At the DFT (r2SCAN) level, In3Pt4Y2Si [P-4m2, #115] shows a DOS(E_F) (with SOC) of 0.32 per eV per atom.
At the DFT (r2SCAN) level, Au6MnGe [I4/mmm, #139] shows a DOS(E_F) (with SOC) of 0.32 per eV per atom.
According to DFT (r2SCAN), AlHfSc [P63/mmc, #194] has a DOS(E_F) (with SOC) of 0.90 per eV per atom and a cohesive energy E_c including the spin-orbit interaction of 4.84 eV/atom.
At the DFT (r2SCAN) level, Au9Ag2Sr3 [Immm, #71] shows a DOS(E_F) (with SOC) of 0.26 per eV per atom.
According to DFT (r2SCAN), SnRuU [P-62m, #189] has a DOS(E_F) (with SOC) of 0.61 per eV per atom.
At the DFT (r2SCAN) level, Sn2Ni2ZrSc [R3m, #160] shows a DOS(E_F) (with SOC) of 0.59 per eV per atom.
At the r²SCAN+rVV10 level, TbTe [Fm-3m, #225] shows a DOS(E_F) (with SOC) of 0.54 per eV per atom.
According to DFT (r2SCAN), SnPdRhZr [F-43m, #216] has a DOS(E_F) (with SOC) of 0.63 per eV per atom.
At the DFT (r2SCAN) level, SnAu4Pd [C2/m, #12] shows a DOS(E_F) (with SOC) of 0.34 per eV per atom.
According to r²SCAN+rVV10, Bi2PbFr2 [C2/m, #12] has a DOS(E_F) (with SOC) of 0.11 per eV per atom.
According to r²SCAN+rVV10, W3VSe8 [P-6m2, #187] has a DOS(E_F) (with SOC) of 0.06 per eV per atom.
At the DFT (r2SCAN) level, C15 Ir2Lu shows a DOS(E_F) (with SOC) of 0.68 per eV per atom and a cohesive energy E_c including the spin-orbit interaction of 6.55 eV/atom.